- FeNi2F6 (space group P42/mnm, tetragonal): harmonic phonons (r2SCAN+U, with PBEsol+U's Born charges) ω_upper/ω_lower of the lowest-lying phonon gap (r2SCAN+U, 1 if none) 1, zero-point vibrational energy (ZPVE) calculated with r2SCAN+U 52.3 meV atom⁻¹, phonon entropy at 298 K calculated with r²SCAN+U 202.5 J/(mol K), phonon heat capacity at 298 K in the harmonic approximation (r2SCAN+U) 189.9 J/(mol K)
- CuGd3O6 (space group P-1, triclinic), element: Cu: harmonic phonons (r2SCAN+U, with PBEsol's Born charges) ω_upper/ω_lower of the lowest-lying phonon gap (r2SCAN+U, 1 if none) 1.02, zero-point vibrational energy (ZPVE) calculated with r2SCAN+U 58.1 meV atom⁻¹, phonon entropy at 298 K calculated with r²SCAN+U 221 J/(mol K), phonon heat capacity at 298 K in the harmonic approximation (r2SCAN+U) 201 J/(mol K), mean copper vibration frequency ⟨ω⟩ at the r²SCAN+U level 273 cm^-1, ⟨F⟩_Cu (r2SCAN+U) 372.2 N/m
- Ni2CuO3 (space group C2/m, monoclinic): harmonic phonons (r2SCAN+U+rVV10, with PBEsol+U's Born charges) ω_upper/ω_lower of the lowest-lying phonon gap (r2SCAN+U, 1 if none) 1, zero-point vibrational energy (ZPVE) calculated with r2SCAN+U 60.6 meV atom⁻¹, phonon entropy at 298 K calculated with r²SCAN+U 114.6 J/(mol K), phonon heat capacity at 298 K in the harmonic approximation (r2SCAN+U) 120.0 J/(mol K), harmonic volumetric heat capacity at 298 K (dispersion-corrected r2SCAN+U) 3.58 MJ/(m³·K)
- NiLa4LiO8 (space group Cmmm, orthorhombic): harmonic phonons (r2SCAN+U, with PBEsol+U's Born charges) ω_upper/ω_lower of the lowest-lying phonon gap (r2SCAN+U, 1 if none) 1, zero-point vibrational energy (ZPVE) calculated with r2SCAN+U 55.1 meV atom⁻¹, phonon entropy at 298 K calculated with r²SCAN+U 329 J/(mol K), phonon heat capacity at 298 K in the harmonic approximation (r2SCAN+U) 287 J/(mol K)
- Fe2Mg3O7 (space group Cmc21, orthorhombic), element: Mg: harmonic phonons (r2SCAN+U, with PBEsol+U's Born charges) ω_upper/ω_lower of the lowest-lying phonon gap (r2SCAN+U, 1 if none) 1, zero-point vibrational energy (ZPVE) calculated with r2SCAN+U 69.5 meV atom⁻¹, phonon entropy at 298 K calculated with r²SCAN+U 196 J/(mol K), phonon heat capacity at 298 K in the harmonic approximation (r2SCAN+U) 226 J/(mol K), mean magnesium vibration frequency ⟨ω⟩ at the r²SCAN+U level 301 cm^-1, ⟨F⟩_Mg (r2SCAN+U) 149 N/m
- Y3Cu8MgO16 (space group P1), element: Mg: harmonic phonons (r2SCAN+U, with PBEsol+U's Born charges) ω_upper/ω_lower of the lowest-lying phonon gap (r2SCAN+U, 1 if none) 1, zero-point vibrational energy (ZPVE) calculated with r2SCAN+U 66.5 meV atom⁻¹, phonon entropy at 298 K calculated with r²SCAN+U 515 J/(mol K), phonon heat capacity at 298 K in the harmonic approximation (r2SCAN+U) 535 J/(mol K), mean magnesium vibration frequency ⟨ω⟩ at the r²SCAN+U level 204 cm^-1, ⟨F⟩_Mg (r2SCAN+U) 65 N/m
- MnCd3O4 (space group Pm-3m, cubic), element: O: r2SCAN+U, harmonic ω_upper/ω_lower of the lowest-lying phonon gap (r2SCAN+U, 1 if none) 1, zero-point vibrational energy (ZPVE) calculated with r2SCAN+U 42.6 meV atom⁻¹, phonon entropy at 298 K calculated with r²SCAN+U 225.6 J/(mol K), O phonon band center from r2SCAN+U 320 cm^-1, ⟨F⟩_O (r2SCAN+U) 108 N/m
- Cr2F5 (space group C2/c, monoclinic): harmonic phonons (r2SCAN+U, with PBEsol+U's Born charges) ω_upper/ω_lower of the lowest-lying phonon gap (r2SCAN+U, 1 if none) 1, zero-point vibrational energy (ZPVE) calculated with r2SCAN+U 56.4 meV atom⁻¹, phonon entropy at 298 K calculated with r²SCAN+U 159.6 J/(mol K), phonon heat capacity at 298 K in the harmonic approximation (r2SCAN+U) 142.1 J/(mol K)
- CuSiF6 (space group P-1, triclinic): harmonic phonons (r2SCAN+U, with PBEsol+U's Born charges) ω_upper/ω_lower of the lowest-lying phonon gap (r2SCAN+U, 1 if none) 1.04, zero-point vibrational energy (ZPVE) calculated with r2SCAN+U 68.8 meV atom⁻¹, phonon entropy at 298 K calculated with r²SCAN+U 152.8 J/(mol K), phonon heat capacity at 298 K in the harmonic approximation (r2SCAN+U) 149.6 J/(mol K)
- Li2CrO3 (space group C2/c): harmonic phonons (r2SCAN+U, with PBEsol+U's Born charges) ω_upper/ω_lower of the lowest-lying phonon gap (r2SCAN+U, 1 if none) 1, zero-point vibrational energy (ZPVE) calculated with r2SCAN+U 76.1 meV atom⁻¹, phonon entropy at 298 K calculated with r²SCAN+U 85.2 J/(mol K), phonon heat capacity at 298 K in the harmonic approximation (r2SCAN+U) 108.0 J/(mol K)
- LiNbO3-type TiZnO3, element: Zn: r2SCAN+U, harmonic ω_upper/ω_lower of the lowest-lying phonon gap (r2SCAN+U, 1 if none) 1.03, zero-point vibrational energy (ZPVE) calculated with r2SCAN+U 65.9 meV atom⁻¹, phonon entropy at 298 K calculated with r²SCAN+U 93.5 J/(mol K), mean zinc vibration frequency ⟨ω⟩ at the r²SCAN+U level 167 cm^-1, ⟨F⟩_Zn (r2SCAN+U) 139 N/m, square root of the one-axis MSD of zinc atoms at 0 K calculated with r²SCAN+U 0.0432 Å [lab value: TiZnO3 (R-3): standard entropy = 95 J/(mol K) (298 K)]
- V2InFeO8 (space group C2/m, monoclinic): harmonic phonons (r2SCAN+U, with PBEsol+U's Born charges) ω_upper/ω_lower of the lowest-lying phonon gap (r2SCAN+U, 1 if none) 1.27, zero-point vibrational energy (ZPVE) calculated with r2SCAN+U 74.0 meV atom⁻¹, phonon entropy at 298 K calculated with r²SCAN+U 220 J/(mol K), phonon heat capacity at 298 K in the harmonic approximation (r2SCAN+U) 218 J/(mol K)
- Ca2FeMo3O12 (space group I41/a), element: Fe: harmonic phonons (r2SCAN+U, with PBEsol+U's Born charges) ω_upper/ω_lower of the lowest-lying phonon gap (r2SCAN+U, 1 if none) 1.6, zero-point vibrational energy (ZPVE) calculated with r2SCAN+U 69.2 meV atom⁻¹, phonon entropy at 298 K calculated with r²SCAN+U 373 J/(mol K), phonon heat capacity at 298 K in the harmonic approximation (r2SCAN+U) 337 J/(mol K), mean iron vibration frequency ⟨ω⟩ at the r²SCAN+U level 126 cm^-1, ⟨F⟩_Fe (r2SCAN+U) 66 N/m
- TiBO3 (space group C2/c, monoclinic): harmonic phonons (r2SCAN+U, with PBEsol+U's Born charges) ω_upper/ω_lower of the lowest-lying phonon gap (r2SCAN+U, 1 if none) 1.11, zero-point vibrational energy (ZPVE) calculated with r2SCAN+U 100.8 meV atom⁻¹, phonon entropy at 298 K calculated with r²SCAN+U 64.0 J/(mol K), phonon heat capacity at 298 K in the harmonic approximation (r2SCAN+U) 77.0 J/(mol K)
- Fe3Ge2O8 (space group C2/m): harmonic phonons (r2SCAN+U, with PBEsol+U's Born charges) ω_upper/ω_lower of the lowest-lying phonon gap (r2SCAN+U, 1 if none) 1.13, zero-point vibrational energy (ZPVE) calculated with r2SCAN+U 71.2 meV atom⁻¹, phonon entropy at 298 K calculated with r²SCAN+U 242 J/(mol K), phonon heat capacity at 298 K in the harmonic approximation (r2SCAN+U) 240 J/(mol K)
- NiAsO3 (space group P-31m, trigonal): harmonic phonons (r2SCAN+U, with PBEsol+U's Born charges) ω_upper/ω_lower of the lowest-lying phonon gap (r2SCAN+U, 1 if none) 1.51, zero-point vibrational energy (ZPVE) calculated with r2SCAN+U 71.3 meV atom⁻¹, phonon entropy at 298 K calculated with r²SCAN+U 91.0 J/(mol K), phonon heat capacity at 298 K in the harmonic approximation (r2SCAN+U) 92.5 J/(mol K)
- AlGa3Mn2O8 (space group R-3m, rhombohedral), element: Al: harmonic phonons (r2SCAN+U, with PBEsol+U's Born charges) ω_upper/ω_lower of the lowest-lying phonon gap (r2SCAN+U, 1 if none) 1.02, zero-point vibrational energy (ZPVE) calculated with r2SCAN+U 70.7 meV atom⁻¹, phonon entropy at 298 K calculated with r²SCAN+U 234 J/(mol K), phonon heat capacity at 298 K in the harmonic approximation (r2SCAN+U) 260 J/(mol K), mean aluminum vibration frequency ⟨ω⟩ at the r²SCAN+U level 401 cm^-1, ⟨F⟩_Al (r2SCAN+U) 284 N/m